Computed values

Compound, Symmetry, Theory, Result
Ga5IrSc6, Cmmm, r2SCAN meta-GGA, NN Sc–Ir separation 2.82 Å; NN Sc–Ga separation 2.85 Å
Sr5Zn4In, P4/mmm, r2SCAN meta-GGA, NN Sr–Zn separation 3.36 Å; NN Sr–In separation 3.49 Å